Compound	Symmetry	Method	ΔHf [eV per atom]
full-Heusler Co₂ZrGa	Fm-3m	DFT (PBE)	-0.4
Ba₃PbF₈	Pm-3m	DFT (PBEsol)	-3.5
LaAl₂Ge₂	P-3m1	DFT (r2SCAN)	-0.5
BaBe₂B₂N₄	Amm2	DFT (r2SCAN)	-1.2